Simulation summary

MgO (space group Fm-3m), Ga on Mg's site next to Ga on Mg's site by HSE06 hybrid DFT (remark: shallow levels aren't counted) → most positive stable charge state 2 e, lowest stable charge state -2 e
sapphire (Al₂O₃), Ga_{Al}-V_{O} associate by HSE06 hybrid DFT (remark: shallow levels aren't counted) → most positive stable charge state 2 e, lowest stable charge state -2 e
monoclinic HfO₂ (space group P2₁/c), In_{Hf}-Ti_{Hf} associate by HSE06 hybrid DFT (remark: the host may rearrange around In_Hf–Ti_Hf(+1); shallow levels aren't counted) → most positive stable charge state 1 e
InGaZnO₄ (space group P2/m), Zn_{Ga}, ordered alloy structure by HSE06 hybrid DFT (remark: shallow levels aren't counted) → most positive stable charge state 1 e, lowest stable charge state -1 e
GaP, Si_{Ga}-Te_{P} associate by HSE06 hybrid DFT (remark: shallow levels aren't counted) → most positive stable charge state 2 e, lowest stable charge state 0 e
Si, Al_{Si}-Niᵢ associate by HSE06 hybrid DFT (remark: shallow levels aren't counted) → most positive stable charge state 0 e, lowest stable charge state -1 e
InP, C_{P}-Zn_{In} associate by HSE06 hybrid DFT (remark: C_P–Zn_In(+2) can rearrange into a lower defect; the host may rearrange around C_P–Zn_In(+2); shallow levels aren't counted) → most positive stable charge state 2 e
2H-WS₂ (space group P6₃/mmc), Mo_{W}-N_{S} associate by HSE06 hybrid DFT (remark: shallow levels aren't counted) → most positive stable charge state 0 e, lowest stable charge state -1 e
zinc blende SiGe, As_{Si}-P_{Ge} associate, ordered alloy structure by HSE06 hybrid DFT (remark: As_Si–P_Ge(+2) can rearrange into a lower defect; As_Si–P_Ge can rearrange into a lower defect; shallow levels aren't counted) → most positive stable charge state 2 e
HfZrO₄ (space group Pc), La_{Hf}-Sr_{Hf} associate, ordered alloy structure by HSE06 hybrid DFT (remark: the host may rearrange around La_Hf–Sr_Hf(+2); shallow levels aren't counted) → most positive stable charge state 2 e
c-In₂O₃, Oᵢ by HSE06 hybrid DFT (remark: shallow levels aren't counted) → most positive stable charge state 2 e, lowest stable charge state -2 e